DFT results

* BaMg3La2 [P4/mmm, No. 123], [110] axis strained uniaxially by -3%: PET-OMAD-S (machine-learned potential) lowest ω_opt(Γ) (< 0 if imaginary) 52.81 1/cm
* ordered Cd0.2Zn0.8Se [R3m, No. 160], -0.75% isotropic strain within the (0001) plane: r2SCAN lowest ω_opt(Γ) (< 0 if imaginary) 30.37 1/cm
* AlB2N3 [P-4m2, No. 115], +1.5% isotropic strain within the (001) plane: PBEsol lowest ω_opt(Γ) (< 0 if imaginary) 197.6 1/cm, lattice thermal conductivity (κxx + κyy + κzz)/3 at 300 K 114.7 W/mK, in-plane (⊥ c) lattice thermal conductivity at 300 K 147.6 W/mK, κL along the c axis at 300 K 48.88 W/mK, mean κ_lat of the monoisotopic crystal at T = 300 K 123.1 W/mK
* Ti2RuZn [P4/mmm, No. 123], [001] axis strained uniaxially by +1%: PET-OMAD-S (machine-learned potential) lowest ω_opt(Γ) (< 0 if imaginary) 138.0 1/cm
* ordered In0.5Al0.5Sb0.25As0.75 [P-4m2, No. 115], [001] axis strained uniaxially by -0.75%: HSE06 lowest ω_opt(Γ) (< 0 if imaginary) 41.60 1/cm
* LaOBr [P4/nmm, No. 129]: PBEsol lowest ω_opt(Γ) (< 0 if imaginary) 92.45 1/cm
* ordered In0.25Al0.75P0.5Sb0.5 [Cm, No. 8]: LDA lowest ω_opt(Γ) (< 0 if imaginary) 44.75 1/cm
* Pb3CdTe4 [C2/m, No. 12]: LDA lowest ω_opt(Γ) (< 0 if imaginary) 40.83 1/cm
* YAu2Si2 [I4/mmm, No. 139]: vdW-DF3-opt2 lowest ω_opt(Γ) (< 0 if imaginary) 45.87 1/cm
* LaRu12B6 [R-3m, No. 166]: PBEsol lowest ω_opt(Γ) (< 0 if imaginary) 93.87 1/cm
* CuAl3P2Te2 [P-4m2, No. 115]: PET-OMat-S+D3(BJ) (machine-learned potential) lowest ω_opt(Γ) (< 0 if imaginary) 48.53 1/cm
* TaCo2Al [Fm-3m], -0.75% uniaxial strain along [110]: PBEsol lowest ω_opt(Γ) (< 0 if imaginary) 197.1 1/cm